Calculations on CsPb2BiBr8 [P2/m] with r²SCAN shifted to the HSE06 gap with spin–orbit coupling yield a theoretical absorption threshold measured from the band-gap energy of 0.25 eV, a direct absorption edge (α = 10 μm⁻¹) of 2.59 eV, an α_dir(589 nm) of 0.00 per μm and a maximum theoretical PV efficiency for a 0.5-micrometer-thick absorber (direct absorption only) of 13.3 %.
With Boltzmann equation in r²SCAN+rVV10, with Li's mass set to 1, we obtain for LiInSi [F-43m] (temperature: 300, mass of: Li, mass: 1.0) a relative coherence contribution to the lattice thermal conductivity at 300 K (BTE, r2SCAN, one element's mass changed) of 0.19 %, a four-phonon contribution to the total scattering rate of heat-carrying phonons at 300 K with one element's mass modified (BTE, r2SCAN) of 33.9 %, a mean free path above which phonons carry half of the heat at 300 K (Boltzmann transport equation, r²SCAN, altered mass for one element) of 158.2 nm, a lattice thermal conductivity along the a axis at 300 K from the Boltzmann transport equation in r2SCAN with the atomic mass of one element changed of 32.95 W/mK, a phonon thermal conductivity along the b axis at T = 300 K from r²SCAN Boltzmann transport calculations with the mass of one atomic species modified of 32.95 W/mK and a lattice thermal conductivity along the c axis at 300 K (BTE, r2SCAN, one element's mass modified) of 32.95 W/mK.